Within r²SCAN, Ag2Cr2SnS6 in C2/m (at 600 K) is found to have a cubic force at classical thermal amplitudes (% of harmonic) of 24, a % of heat-carrying phonon scattering from 4ph processes of 26 and a tunnelling contribution as a percentage of thermal conductivity of 8. Within r2SCAN+rVV10, C6H11I3N2 in P-1 is found to have a formation energy per atom of -0.1 eV atom⁻¹. C1 Cu4 Ni2 in P3̄m1, trigonal was studied in r²SCAN (remark: the magnetic order is undecided), where its maximum local magnetic moment equals 0.81 Bohr magnetons, its spontaneous magnetization equals 0.00 T, its Fermi-level spin polarization magnitude equals 0.00 % and its magnetic energy difference ΔE = E_other − EFM (lowest-energy other order) equals -1 meV per magnetic atom. glassy GaGeSe (atomic ratio Ga:Ge:Se = 10:15:75) was studied in r2SCAN+rVV10 (remark: a learned potential made the glass; this method failed its lab check; its conductivities tend to be low), where its AF thermal conductivity at 600 K equals 0.140 W/(m·K).